First-principles data

formula; space group; method; result
AgIn2Ga9; P4/mmm; r²SCAN; "interband ε2 (3 eV) 6.7; interband ε2 (5 eV) 1.9"
CaRhB4; Cmmm, orthorhombic; r²SCAN; "interband ε2 (0.5 eV) 11; interband ε2 (0.75 eV) 6.5; interband ε2 (1 eV) 6.7; interband ε2 (1.25 eV) 12; interband ε2 (1.5 eV) 17; interband ε2 (2 eV) 14"
Ca2PdAg; P21/m, monoclinic; r²SCAN; "interband ε2 (3 eV) 6.0; interband ε2 (5 eV) 3.0"
Mg4NbPd5; P4/mmm, tetragonal; r²SCAN; "interband ε2 (3 eV) 8.7; interband ε2 (5 eV) 6.4"
Rh2NiSn; I4/mmm, tetragonal; r²SCAN; "interband ε2 (0.5 eV) 27; interband ε2 (0.75 eV) 21; interband ε2 (1 eV) 28; interband ε2 (1.25 eV) 31; interband ε2 (1.5 eV) 28; interband ε2 (2 eV) 28"
BiIn2SbTe4; P2/m, monoclinic; r2SCAN+rVV10; "interband ε2 (0.5 eV) 53; interband ε2 (0.75 eV) 90; interband ε2 (1 eV) 84; interband ε2 (1.25 eV) 83; interband ε2 (1.5 eV) 64; interband ε2 (2 eV) 22"
Ni2Rh4GaAl; P4/mmm, tetragonal; r²SCAN; "interband ε2 (3 eV) 13; interband ε2 (5 eV) 5.7"
Sc5IrAu2; Pbam; r²SCAN; "interband ε2 (0.5 eV) 49; interband ε2 (0.75 eV) 38; interband ε2 (1 eV) 29; interband ε2 (1.25 eV) 26; interband ε2 (1.5 eV) 23; interband ε2 (2 eV) 17"
BaNiIn2; Cmcm, orthorhombic; r²SCAN; "interband ε2 (0.5 eV) 61; interband ε2 (0.75 eV) 44; interband ε2 (1 eV) 30; interband ε2 (1.25 eV) 21; interband ε2 (1.5 eV) 15; interband ε2 (2 eV) 10"
Sc6MgIr5; Immm; r²SCAN; "interband ε2 (3 eV) 8.9; interband ε2 (5 eV) 15"
Y3NiAl3Si2; P-62m, hexagonal; r²SCAN; "interband ε2 (0.5 eV) 28; interband ε2 (0.75 eV) 9.6; interband ε2 (1 eV) 15; interband ε2 (1.25 eV) 19; interband ε2 (1.5 eV) 25; interband ε2 (2 eV) 18"
Ba2In2Sn3; C2/m, monoclinic; r²SCAN; "interband ε2 (3 eV) 15; interband ε2 (5 eV) 4.7"
CaPdCuZn; R3m, rhombohedral; r²SCAN; "interband ε2 (0.5 eV) 76; interband ε2 (0.75 eV) 18; interband ε2 (1 eV) 8.2; interband ε2 (1.25 eV) 4.9; interband ε2 (1.5 eV) 3.4; interband ε2 (2 eV) 3.9"
Mn2Ni3P; R-3m; r²SCAN; "interband ε2 (3 eV) 15; interband ε2 (5 eV) 6.6"
La4PtPTe2; P2/m, monoclinic; r2SCAN+rVV10; "interband ε2 (0.5 eV) 32; interband ε2 (0.75 eV) 15; interband ε2 (1 eV) 8.8; interband ε2 (1.25 eV) 6.1; interband ε2 (1.5 eV) 4.3; interband ε2 (2 eV) 3.9"
Ca2LaMg9; R-3m, rhombohedral; r²SCAN; "interband ε2 (3 eV) 7.2; interband ε2 (5 eV) 2.5"
SrAg10Ga2; Fmmm, orthorhombic; r²SCAN; "interband ε2 (0.5 eV) 108; interband ε2 (0.75 eV) 78; interband ε2 (1 eV) 52; interband ε2 (1.25 eV) 28; interband ε2 (1.5 eV) 22; interband ε2 (2 eV) 9.7"
TaCu3Zn2; P4/mmm, tetragonal; r²SCAN; "interband ε2 (0.5 eV) 131; interband ε2 (0.75 eV) 77; interband ε2 (1 eV) 31; interband ε2 (1.25 eV) 17; interband ε2 (1.5 eV) 11; interband ε2 (2 eV) 5.6"
Sc2Pt3Cu4; C2/m, monoclinic; r²SCAN; "interband ε2 (3 eV) 18; interband ε2 (5 eV) 9.3"
Y2Mg3Au2; C2/m, monoclinic; r²SCAN; "interband ε2 (3 eV) 6.9; interband ε2 (5 eV) 5.6"
CrZn6; Fm-3m, cubic; r²SCAN; "interband ε2 (0.5 eV) 48; interband ε2 (0.75 eV) 32; interband ε2 (1 eV) 36; interband ε2 (1.25 eV) 43; interband ε2 (1.5 eV) 42; interband ε2 (2 eV) 31"
BaCoZn2Ga; P4/mmm, tetragonal; r²SCAN; "interband ε2 (0.5 eV) 11; interband ε2 (0.75 eV) 6.4; interband ε2 (1 eV) 14; interband ε2 (1.25 eV) 17; interband ε2 (1.5 eV) 17; interband ε2 (2 eV) 21"
Ca3Pt3Ga8; C2/m, monoclinic; r²SCAN; "interband ε2 (3 eV) 12; interband ε2 (5 eV) 6.9"
MgZrIr; Pnma, orthorhombic; r²SCAN; "interband ε2 (3 eV) 14; interband ε2 (5 eV) 12"
NiRh2Zn; P4/mmm, tetragonal; r²SCAN; "interband ε2 (3 eV) 14; interband ε2 (5 eV) 4.6"
PtCu2Zn4; I4/mmm, tetragonal; r²SCAN; "interband ε2 (3 eV) 9.3; interband ε2 (5 eV) 6.8"
SrMgAl4; P6/mmm, hexagonal; r²SCAN; "interband ε2 (3 eV) 12; interband ε2 (5 eV) 3.7"
YAuO; P4/nmm; r²SCAN; "interband ε2 (0.5 eV) 18; interband ε2 (0.75 eV) 11; interband ε2 (1 eV) 8.4; interband ε2 (1.25 eV) 7.2; interband ε2 (1.5 eV) 7.6; interband ε2 (2 eV) 23"
Ca3Mg3In2; P-62m, hexagonal; r²SCAN; "interband ε2 (3 eV) 6.0; interband ε2 (5 eV) 3.3"
ScFe2C2; Fddd, orthorhombic; r²SCAN; "interband ε2 (0.5 eV) 44; interband ε2 (0.75 eV) 26; interband ε2 (1 eV) 25; interband ε2 (1.25 eV) 26; interband ε2 (1.5 eV) 28; interband ε2 (2 eV) 18"
Li4Y3ThS8; R-3m; r²SCAN; "interband ε2 (3 eV) 0.06; interband ε2 (5 eV) 5.2"
SrPdGeN; P4/nmm, tetragonal; r²SCAN; "interband ε2 (3 eV) 6.8; interband ε2 (5 eV) 7.2"